Calculated properties

When BaSrLa2I10 (C2) is calculated with AM05, the unit cell volume is 1095 Å³, the number of atoms in the cell is 28 and the volume per atom is 39.10 Å³.